Calculated properties

[optB86b-vdW] CaZn in #221, (110) face, 20.4 Å slab: work function = 3.26 eV
[r2SCAN] Sc3Mn3Al7Si5 in #194, (10-11) face, terminated by 4 Al, with Si beneath: work function = 4.28 eV